Calculated properties

Crystal	Space group	Case	Theory	Result
La₃CuSnSe₇	P6₃	-3% uniaxial strain along [11-20]	DFT-r2SCAN	lowest zone-centre optic mode frequency (negative when imaginary) 31.72 cm^-1
CdRh₂In	Fm-3m	-	MACE-MPA-0 (machine-learned potential)	lowest zone-centre optic mode frequency (negative when imaginary) 135.9 cm^-1
In₄GaP₅	I-4	-3% uniaxial strain along [100]	DFT-PBEsol	lowest zone-centre optic mode frequency (negative when imaginary) 75.62 cm^-1
MgHgZn2S4	I-42m	-	DFT-PBEsol	lowest zone-centre optic mode frequency (negative when imaginary) 52.45 cm^-1; average electronic part of the relative permittivity 6.221; static refractive index n(0) averaged over directions 2.494; refractive index difference n_e − n_o 0.021
Sr₂ZnBi₂	Cmc2₁	-	PET-OMat-S (machine-learned potential)	lowest zone-centre optic mode frequency (negative when imaginary) 43.59 cm^-1
LaPd₂Au₄	I4/mmm	-	PET-MAD-S 1.6 (machine-learned potential)	lowest zone-centre optic mode frequency (negative when imaginary) 47.66 cm^-1
TiNbPtAl₃	Amm2	-	PET-OMat-S (machine-learned potential)	lowest zone-centre optic mode frequency (negative when imaginary) 118.9 cm^-1
Zr2VIn3	R-3m	-	DFT-PBEsol	lowest zone-centre optic mode frequency (negative when imaginary) 34.64 cm^-1
BaCaMgTe₃	Cmcm	+1.5% biaxial strain in the (100) plane	DFT-PBEsol	lowest zone-centre optic mode frequency (negative when imaginary) 23.78 cm^-1; average electronic part of the relative permittivity 6.723; static refractive index n(0) averaged over directions 2.593
K₂PF₅	I4mm	-	r2SCAN+D3(BJ)	lowest zone-centre optic mode frequency (negative when imaginary) 76.20 cm^-1; average electronic part of the relative permittivity 2.133; static refractive index n(0) averaged over directions 1.460; refractive index difference n_e − n_o -0.046
Al₃B₃As₄Sb₂	P3m1	-1.5% biaxial strain in the (0001) plane	SevenNet-l3i5+D3(BJ) (machine-learned potential)	lowest zone-centre optic mode frequency (negative when imaginary) 32.74 cm^-1
C54 TiSi2	Fddd	+1.2% uniaxial strain along [100]	DFT-PBEsol	lowest zone-centre optic mode frequency (negative when imaginary) 182.6 cm^-1
In₂Al₂AsBi₃	R3m	-	DFT-r2SCAN	lowest zone-centre optic mode frequency (negative when imaginary) 24.40 cm^-1
InAl₃Sb₂As₂	Cm	-	DFT-PBEsol	lowest zone-centre optic mode frequency (negative when imaginary) 34.98 cm^-1
AgIn₂AsS₂	I-4m2	at 2 GPa	PBEsol+D3	lowest zone-centre optic mode frequency (negative when imaginary) 28.17 cm^-1
Zn₅HgS₂Te₄	P3m1	-	PET-OMat-S (machine-learned potential)	lowest zone-centre optic mode frequency (negative when imaginary) 18.93 cm^-1
ZrAgZn₄	F-43m	-	DFT-r2SCAN	lowest zone-centre optic mode frequency (negative when imaginary) 75.01 cm^-1
CdZn₃Se₂Te₂	Cm	+3.6% biaxial strain in the (001) plane, other dimensions held	DFT-PBEsol	lowest zone-centre optic mode frequency (negative when imaginary) 42.46 cm^-1
Al₅N₄P	Imm2	-	DFT-r2SCAN	lowest zone-centre optic mode frequency (negative when imaginary) 159.0 cm^-1
Pb4GeSn3	P-43m	-	DFT-r2SCAN	lowest zone-centre optic mode frequency (negative when imaginary) 21.68 cm^-1
SrBi₂O₆	P-31m	at 6 GPa	DFT-PBEsol	lowest zone-centre optic mode frequency (negative when imaginary) 73.57 cm^-1; average electronic part of the relative permittivity 4.517; static refractive index n(0) averaged over directions 2.125; refractive index difference n_e − n_o -0.293
BaCu₂Se₂	P-3m1	on the lattice of SrCu2Se2	HISS+SOC	lowest zone-centre optic mode frequency (negative when imaginary) 54.30 cm^-1
CsGeF3	R3c	-	DFT-r2SCAN	lowest zone-centre optic mode frequency (negative when imaginary) 49.42 cm^-1; average electronic part of the relative permittivity 2.367; static refractive index n(0) averaged over directions 1.539; refractive index difference n_e − n_o 0.004
ZrSiC2	P3m1	-	DFT-r2SCAN	lowest zone-centre optic mode frequency (negative when imaginary) 177.0 cm^-1; κ_l,avg (300 K) 43.20 W m-1 K-1; lattice thermal conductivity κ_⊥ (normal to c) at room temperature 49.18 W m-1 K-1; c-axis phonon thermal conductivity κ_ph at room temperature 31.25 W m-1 K-1; average lattice thermal conductivity of the isotopically pure crystal at room temperature 46.41 W m-1 K-1